DFT results

## Sc2MgO in R-3m, (0001)-oriented surface, top layer Mg, then Sc
r²SCAN results
electron work function: 3.8 eV

## Ta8Mo in I4/mmm, (100) surface, 14.7 Å film
SG4 results
electron work function: 3.7 eV

## LaGaTe2 in Cmcm, (131)-oriented surface
r²SCAN+rVV10 results
electron work function: 3.3 eV

## Mg6Pt in Cmcm, (111)-oriented surface
r²SCAN results
electron work function: 3.8 eV

## Rh3Ga in Pm-3m, (111) surface, 10.9 Å film
HSE12s results
electron work function: 4.9 eV

## Hf2Ni3Rh3 in Pmmm, (010)-oriented surface, top layer Hf2Rh2, then Ni3Rh
r²SCAN results
electron work function: 4.7 eV

## CaHf3B8 in P6/mmm, (0001)-oriented surface
LDA results
electron work function: 3.0 eV

## Ti6IrAu in Pm-3, (100)-oriented surface
r²SCAN results
electron work function: 3.8 eV

## ZrGa3 in Pm-3m, (111)-oriented surface
r²SCAN+rVV10 results
electron work function: 4.3 eV

## SrCa15 in P4/mmm, (001)-oriented surface, top layer 2 Ca, then 2 Ca, 2 Ca, 2 Ca, 2 Ca, 2 Ca and SrCa
r²SCAN results
electron work function: 2.8 eV

## Mn4Ga3Ge in P4/mmm, (111)-oriented surface
r²SCAN results
electron work function: 4.3 eV

## MoSn2 in P6_222, (10-10)-oriented surface, top layer a half layer of Mo2Sn4, then Sn
r²SCAN results
electron work function: 4.3 eV